Simulation summary

monoclinic Li3TaO4 (space group P2/c, monoclinic) was studied in DFT (r2SCAN) (remark: without LO-TO splitting), where its highest phonon wavenumber at q = 0 (without LO–TO splitting) equals 798 cm-1.
Within r2SCAN+U, orthorhombic La2Mo2O7 (space group Pnnm, orthorhombic) (remark: has imaginary modes; without LO-TO splitting) is found to have a highest phonon wavenumber at q = 0 (without LO–TO splitting) of 721 cm-1.
Within AM05, trigonal Na2LiRhH6 (space group P-3m1, trigonal) (+0.8% biaxial strain parallel to (0001)) (remark: without LO-TO splitting) is found to have a highest phonon wavenumber at q = 0 (without LO–TO splitting) of 1897 cm-1.
rhombohedral PbGe4 (space group R-3m, rhombohedral) was studied in PET-OMAD-S (machine-learned potential) (remark: without LO-TO splitting), where its highest phonon wavenumber at q = 0 (without LO–TO splitting) equals 282 cm-1.
Within hybrid DFT (HSE06), rhombohedral Cd4SSe3 (space group R3m, rhombohedral) (+2% biaxial strain parallel to (0001)) (remark: without LO-TO splitting) is found to have a highest phonon wavenumber at q = 0 (without LO–TO splitting) of 270 cm-1.
monoclinic HfTi4Mn (space group C2/m, monoclinic) was studied in DFT-PBEsol (remark: without LO-TO splitting), where its highest phonon wavenumber at q = 0 (without LO–TO splitting) equals 285 cm-1.
Within r2SCAN+rVV10, monoclinic WTeSe (space group C2/m, monoclinic) (remark: without LO-TO splitting) is found to have a highest phonon wavenumber at q = 0 (without LO–TO splitting) of 296 cm-1.
Ga2SeTe2 (space group R-3m) (on the lattice of Sb2SeTe2) was studied in r2SCAN+rVV10 (remark: without LO-TO splitting), where its highest phonon wavenumber at q = 0 (without LO–TO splitting) equals 178 cm-1.
hexagonal La3AgSiS7 (space group P63, hexagonal) was studied in DFT (r2SCAN) (remark: without LO-TO splitting), where its highest phonon wavenumber at q = 0 (without LO–TO splitting) equals 546 cm-1.
Co4AsP3O4 (space group Cm) was studied in PET-MAD-S 1.6 (machine-learned potential) (remark: without LO-TO splitting), where its highest phonon wavenumber at q = 0 (without LO–TO splitting) equals 693 cm-1.
orthorhombic Ba3SnS4 (space group Pmm2, orthorhombic) was studied in HSE12s+SOC (remark: without LO-TO splitting), where its highest phonon wavenumber at q = 0 (without LO–TO splitting) equals 248 cm-1.
Within DFT-PBEsol, trigonal BaMgPd2Ag2 (space group P-3m1, trigonal) (remark: without LO-TO splitting) is found to have a highest phonon wavenumber at q = 0 (without LO–TO splitting) of 193 cm-1.
CsCl-type RhIn (space group Pm-3m, cubic) (+0.8% biaxial strain parallel to (110)) was studied in DFT (r2SCAN) (remark: without LO-TO splitting), where its highest phonon wavenumber at q = 0 (without LO–TO splitting) equals 179 cm-1.
Within r2SCAN+U, trigonal Sr3Fe2NbO9 (space group P-3m1, trigonal) (remark: has imaginary modes; without LO-TO splitting) is found to have a highest phonon wavenumber at q = 0 (without LO–TO splitting) of 835 cm-1.
RbCuThS3 (space group Cmcm) was studied in r2SCAN+rVV10 (remark: without LO-TO splitting), where its highest phonon wavenumber at q = 0 (without LO–TO splitting) equals 347 cm-1.
orthorhombic K4BaBr6 (space group Cmcm, orthorhombic) was studied in r2SCAN+rVV10 (remark: without LO-TO splitting), where its highest phonon wavenumber at q = 0 (without LO–TO splitting) equals 170 cm-1.